hexagonal Si2Te3 (space group P6122) by AMSET without the carriers' screening of phonons (r2SCAN's bands fitted to HSE06's, with spin-orbit coupling) → thermoelectric power from AMSET for 10¹⁹ electrons/cm³ at 900 K -500 μV K⁻¹
BaMg4SnBi2 (space group R-3m), temperature: 900, bands: hse06, carriers: electrons, doping: 19 by AMSET without the carriers' screening of phonons (r2SCAN's bands fitted to HSE06's, with spin-orbit coupling) → thermoelectric power from AMSET for 10¹⁹ electrons/cm³ at 900 K -259 μV K⁻¹, (S²σ)_max (n-type, T = 900 K, AMSET) 37.6 μW/(cm K²), maximum n-type power factor along the best axis at 900 K (AMSET) 50.7 μW/(cm K²), n-type power factor anisotropy at 900 K (AMSET, best-axis peak over worst-axis value at the same doping) 4.5, zT_max (n-type, 900 K, assumed κ_lat) 1.31
monoclinic ordered Mg0.4Cd0.2Zn0.4Se (space group C2), temperature: 900, bands: hse06, carriers: electrons, doping: 19 by AMSET without the carriers' screening of phonons (r2SCAN's bands fitted to HSE06's, with spin-orbit coupling) → thermoelectric power from AMSET for 10¹⁹ electrons/cm³ at 900 K -222 μV K⁻¹, (S²σ)_max (n-type, T = 900 K, AMSET) 4.2 μW/(cm K²), maximum n-type power factor along the best axis at 900 K (AMSET) 4.3 μW/(cm K²), n-type power factor anisotropy at 900 K (AMSET, best-axis peak over worst-axis value at the same doping) 1.0, zT_max (n-type, 900 K, assumed κ_lat) 0.30